Calculated properties

With DFT (r2SCAN), we obtain for MnCuCoAl [F-43m] a unit cell volume (16 atoms) of 199.6 Å³.

With DFT (LDA), we obtain for trigonal Al2 Ge1 [P-3m1] a unit cell volume (Z = 1) of 55.59 Å³ and a volume per atom of 18.53 Å³.

Calculations on SiGe9 [R3m] with MACE-MPA-0 (machine-learned potential) yield a unit cell volume (hexagonal axes) of 690.9 Å³, a number of formula units Z of 3 and a volume per atom of 23.03 Å³.

Calculations on tetragonal Au1 Pd1 V2 [P4/mmm] with HSEsol yield a unit cell volume of 55.88 Å³, a number of formula units Z of 1 and a volume per atom of 13.97 Å³.

Calculations on trigonal N2 Sc1 Y1 [P3m1] with MACE-MPA-0 (machine-learned potential) yield a unit cell volume of 158.0 Å³, a number of atoms in the cell of 12 and a volume per atom of 13.16 Å³.

With DFT (PBEsol), we obtain for PbCrO4 [P21/c] a unit cell volume of 348.0 Å³ and a number of formula units Z of 4.

Calculations on tetragonal Cu2 Ge2 Zr1 [I4/mmm] with DFT (r2SCAN) yield a unit cell volume of 154.1 Å³ and a number of formula units Z of 2.

Calculations on orthorhombic Ca1 O3 Sn1 [Pnma] with DFT (PBE) yield a unit cell volume of 256.7 Å³ and a number of atoms in the cell of 20.

Calculations on rhombohedral F1 N1 Th1 [R-3m] with r²SCAN+rVV10 yield a unit cell volume (hexagonal axes, Z = 6) of 292.5 Å³.

With r²SCAN+rVV10, we obtain for CeSn3 [Pm-3m] a unit cell volume of 103.4 Å³, a number of formula units Z of 1 and a volume per atom of 25.85 Å³.

Calculations on monoclinic C5 Ge5 Sn2 [Pm] with DFT (PBEsol) yield a unit cell volume of 187.9 Å³ and a number of formula units Z of 1.

Calculations on 3R-NbS2 [R3m] with rev-vdW-DF2 yield a unit cell volume (hexagonal axes, Z = 3) of 173.5 Å³.

With DFT (PBEsol), we obtain for hexagonal B2 Co3 Sc1 [P6/mmm] a unit cell volume (6 atoms) of 59.53 Å³ and a volume per atom of 9.921 Å³.

With DFT (r2SCAN), we obtain for monoclinic Ba1 Ce1 Cs2 O4 [C2/m] a unit cell volume of 343.2 Å³, a number of atoms in the cell of 16 and a volume per atom of 21.45 Å³.

With DFT (PBEsol), we obtain for LaScO3 [P3m1] a unit cell volume of 67.86 Å³ and a number of atoms in the cell of 5.

With PBE+rVV10L, we obtain for tetragonal Li4 S4 Ti1 [I-42m] a unit cell volume (Z = 2) of 364.1 Å³.